First-principles data

crystal & symmetry & system & functional & remark & result & experiment \\
\hline
orthorhombic zirconium vanadium phosphide ZrVP & Pnma & (001) surface plane & r2SCAN & - & surface energy γ 2.39 J/m2 & - \\
spinel MnFe2O4 & Fd-3m & - & HSE06 & - & net magnetization 0.71 Bohr magnetons per atom & saturation moment per atom = 0.714 μB (extrapolated to 0 K) \\
cubic Ni2AgSn intermetallic & Fm-3m & - & PBEsol & - & min. optical phonon freq. at Γ (imag. as negative) 149.0 cm-1 & - \\
rhombohedral hafnium zirconium molybdenum nitride HfZrMo4N6 & R3 & +1.6% biaxial (0001) strain at constant perpendicular cell length & BLYP & - & density of electronic states g(E) within roughly 0.4 eV on either side of the Fermi level 0.458 states/eV per atom & - \\
CdHgSSe & R3m & -3% biaxial strain in the (0001) plane, other dimensions held & revPBE & - & min. optical phonon freq. at Γ (imag. as negative) 17.58 cm-1 & - \\
monoclinic BaBOF3 & P21 & - & PBE & - & theoretical density 4.49 g cm⁻³; formation energy with respect to competing phases -17 meV atom⁻¹; E_coh 5.74 eV atom⁻¹ & - \\
tetragonal neodymium ruthenium osmium silicide Nd4Ru3OsSi4 & P-4m2 & - & r2SCAN & - & theoretical density 7.93 g cm⁻³; formation energy with respect to competing phases 1 meV atom⁻¹; DOS at EF 0.63 per eV per atom & - \\
monoclinic SrLaVTcO6 & Pc & - & r2SCAN & - & formation enthalpy -2.86 eV atom⁻¹ & - \\
(C3H7N2S3)(SCN) & P1 & - & r2SCAN+D4 & - & theoretical density 1.49 g cm⁻³ & - \\
AgTe2 & C2 & - & r2SCAN & - & volume per atom 34.5 Å3/atom & - \\
cubic GdY3Au4 intermetallic & Im-3m & - & r2SCAN & - & net magnetization 0.89 Bohr magnetons per atom & - \\
monoclinic K2Fe(SO4)F2 & P21/m & - & r2SCAN+U & - & theoretical density 2.92 g cm⁻³; formation energy with respect to competing phases 14 meV atom⁻¹ & - \\
CaThN2 & I41/amd & - & r2SCAN & - & average electron effective mass 0.42 m0 & - \\
Li2ZrN2 & P-3m1 & +1% uniaxial strain along [11-20] & PBEsol & - & strain energy 1.008 meV atom⁻¹; uniaxial stress (tension positive) 3.295 GPa & - \\
monoclinic K5Ti3O6F5 & P21 & - & r2SCAN+rVV10 & - & volume per atom 13.9 Å3/atom & - \\
K2ReNCl4 & P4mm & - & HSE06 & - & calculated lowest direct bandgap 2.22 eV & - \\
orthorhombic K2Ag2GeSe4 & Fddd & - & HSE06 & - & calculated lowest direct bandgap 2.10 eV & - \\
rhombohedral sodium actinium oxide NaAcO2 & R-3m & - & DD-r2SCANH with spin-orbit coupling & - & calculated energy band gap 5.15 eV & - \\
hexagonal KAlSn intermetallic & P63/mmc & temperature: 300, grain: 50 & Boltzmann equation in PET-MAD, on a structure that the potential relaxed and DFT didn't & - & MLIP-BTE ⟨κ_lat⟩ at 300 K 5.01 W/(m·K); κph at 300 K along the most thermally conductive direction, from the BTE using a machine learning potential (MLP) 6.85 W/(m·K); lowest directional lattice thermal conductivity at 300 K from the Boltzmann transport equation with a machine-learning interatomic potential 1.34 W/(m·K); ratio of maximum to minimum directional lattice thermal conductivity at 300 K from the Boltzmann transport equation with a machine learning interatomic potential 5.12; mean phonon thermal conductivity κph at 300 K for isotopically pure material (Boltzmann transport, machine-learned force field) 5.16 W/(m·K); average fractional linewidth Γ/ω at T = 300 K from the phonon BTE with an ML potential 1.9 % & - \\
TaNbCN & P3m1 & - & PBEsol & - & min. optical phonon freq. at Γ (imag. as negative) 98.67 cm-1 & - \\
rhombohedral RbOH & R3m & - & HSE06 & - & calculated energy band gap 5.08 eV & - \\
tetragonal WSiC2 & P-4m2 & - & PET-OMAD-S (machine-learned potential) & - & min. optical phonon freq. at Γ (imag. as negative) 74.91 cm-1 & - \\
cubic TiH2 & - & +2% (001) biaxial strain & PBE & doubtful & mean carrier speed at the Fermi energy 2.113 10⁵ m/s & - \\
rhombohedral sodium gold silicide Na2Au3Si & R-3m & - & isotropic Eliashberg theory in PBEsol & - & Tc (isotropic Migdal–Eliashberg) 0.7 K & - \\